We ran optPBE-vdW on monoclinic Zr3MoHf2Ta2C4N4 [C2/m] (remark: doubtful: it includes the strain energy of another functional's geometry) and found that its excess enthalpy over a mechanical mixture of C2/m Zr2HfTaC2N2 and C2/m Mo2HfTaC2N2 is -25.60 meV atom⁻¹.